Calculated properties

Q: What does r2SCAN with HSE06 band edges give for N_Se in orthorhombic Mg2OSe in Pmmn (remark: further charges may be stable)?
A: The luminescence band width at room temperature for capture of an electron by the defect with charge 0 is 0.57 eV.

Q: What does r2SCAN with HSE06 band edges give for Cl_O in fergusonite LuNbO4 (8f site at (0.17, 0.29, 0.66)) (remark: further charges may be stable)?
A: The photoluminescence linewidth at room temperature for recombination of a valence-band hole with the defect in charge state 0 is 0.62 eV.

Task: estimate the r2SCAN+rVV10 with HSE06 band edges result for Cr on Cd's site in Cd5TeS4 in I-4m2 (site 2a at 0 0 0).
Answer: luminescence band width at room temperature for capture of an electron by the defect with charge +1 0.35 eV

Task: estimate the r2SCAN with HSE06 band edges result for O_i in B-Ta2O5 in C2/c.
Answer: photoluminescence linewidth at room temperature for recombination of a valence-band hole with the defect in charge state -2 0.63 eV

Task: estimate the r2SCAN with HSE06 band edges result for C_N in tetragonal Na2Li(NH2)3 in P42/m (Wyckoff site 8k, x = 0.2, y = 0.72, z = 0.34).
Answer: photoluminescence linewidth at room temperature for recombination of a valence-band hole with the defect in charge state -1 0.71 eV

Task: estimate the r2SCAN with HSE06 band edges result for Nb_Mo in double perovskite Ba2MgMoO6.
Answer: luminescence band width at room temperature for capture of an electron by the defect with charge 0 0.59 eV

Q: What does r2SCAN with HSE06 band edges give for Ge_Ca in triclinic CaGeO3 in P-1 (2i site at (0.07, 0.43, 0.17)) (remark: further charges may be stable)?
A: The photoluminescence linewidth at room temperature for recombination of a valence-band hole with the defect in charge state 0 is 0.71 eV.

Q: What does r2SCAN+rVV10 with HSE06 band edges give for Ba_i in orthorhombic BaThBr6 in Pmma (remark: further charges may be stable)?
A: The photoluminescence linewidth at room temperature for recombination of a valence-band hole with the defect in charge state +1 is 0.41 eV.

Q: What does r2SCAN with HSE06 band edges give for N_i in orthorhombic ScAlN2 in Pmc21?
A: The luminescence band width at room temperature for capture of an electron by the defect with charge 0 is 0.62 eV.

Q: What does r2SCAN+rVV10 with HSE06 band edges give for V_Ag in tetragonal K5AgO2S in P4/mmm?
A: The photoluminescence linewidth at room temperature for recombination of a valence-band hole with the defect in charge state -1 is 0.42 eV.

Task: estimate the r2SCAN with HSE06 band edges result for F_O in monoclinic SrSeO3 in P21/m (site multiplicity 2, Wyckoff letter e, coordinates 0.83 0.25 0.89).
Answer: photoluminescence linewidth at room temperature for recombination of a valence-band hole with the defect in charge state 0 0.77 eV

Q: What does r2SCAN+rVV10 with HSE06 band edges give for Sb_Ge in triclinic Tl2GeSe3 in P-1?
A: The photoluminescence linewidth at room temperature for recombination of a valence-band hole with the defect in charge state 0 is 0.33 eV.

Q: What does HSE06 give for Ba_Mo in molybdenite (MoS2) in P63/mmc (remark: further charges may be stable)?
A: The luminescence band width at room temperature for capture of an electron by the defect with charge 0 is 0.19 eV.

Task: estimate the r2SCAN with HSE06 band edges result for N_O in tetragonal SrAu2O4 in I41/a.
Answer: photoluminescence linewidth at room temperature for recombination of a valence-band hole with the defect in charge state -1 0.33 eV

Q: What does r2SCAN with HSE06 band edges give for Ir vacancy in IrSiS in P21/c?
A: The luminescence band width at room temperature for capture of an electron by the defect with charge +1 is 0.32 eV.

Task: estimate the r2SCAN with HSE06 band edges result for Sc_Hf in trigonal Li2HfF6 in P-31m (remark: further charges may be stable).
Answer: luminescence band width at room temperature for capture of an electron by the defect with charge 0 0.89 eV